We ran r2SCAN on CuGa2AsSe2 (space group I-4m2) and found that its average Cu Bader charge is 0.41 e, its average Ga Bader charge is 0.91 e, its average As Bader charge is -0.75 e and its average Se Bader charge is -0.74 e. We ran r2SCAN+rVV10 on LiCl2F8 (space group C2/c) and found that its average Li Bader charge is 0.93 e, its average Cl Bader charge is 1.43 e and its average F Bader charge is -0.47 e. When Ca5Mg2Ga2 (space group Cmce) is calculated with r2SCAN, the average Ca Bader charge is 1.25 e, the average Mg Bader charge is -1.29 e and the average Ga Bader charge is -1.84 e. We ran r2SCAN on Ag6Sn (space group R-3m) and found that its average Ag Bader charge is -0.04 e and its average Sn Bader charge is 0.27 e. We ran r2SCAN+U on Li2CuF4 (space group P4_122) and found that its average Li Bader charge is 0.92 e, its average Cu Bader charge is 1.41 e and its average F Bader charge is -0.81 e. We ran r2SCAN on ScPd8Bi2 (space group Immm) and found that its average Sc Bader charge is 1.68 e, its average Pd Bader charge is -0.35 e and its average Bi Bader charge is 0.57 e. We ran r2SCAN+U+rVV10 on Rb2AgFeCl6 (space group Fm-3m) and found that its average Rb Bader charge is 0.89 e, its average Ag Bader charge is 0.69 e, its average Fe Bader charge is 1.65 e and its average Cl Bader charge is -0.68 e. When C2S7Cl6 (space group P-1) is calculated with r2SCAN+rVV10, the average C Bader charge is 0.30 e, the average S Bader charge is 0.04 e and the average Cl Bader charge is -0.15 e.